Calculated properties

When tetragonal Cr5B3 in I4/mcm, tetragonal is calculated with r²SCAN, the percentage change in lattice constant a for a volume change of 1% is 0.33 and the percentage change in lattice constant c for a volume change of 1% is 0.35.
When rhombohedral BaNb2V2O11 in R-3m, rhombohedral is calculated with r²SCAN, the percentage change in lattice constant a for a volume change of 1% is 0.23 and the percentage change in lattice constant c for a volume change of 1% is 0.55.
When AgZnNiF6 in C2/c is calculated with r²SCAN+U, the percentage change in lattice constant a for a volume change of 1% is 0.10, the axial strain ε_b (%) at a volume strain of 1% is 0.20 and the percentage change in lattice constant c for a volume change of 1% is 0.70.
When orthorhombic YInTe3 in Ama2, orthorhombic is calculated with r²SCAN+rVV10, the percentage change in lattice constant a for a volume change of 1% is 0.09, the axial strain ε_b (%) at a volume strain of 1% is 0.72 and the percentage change in lattice constant c for a volume change of 1% is 0.19.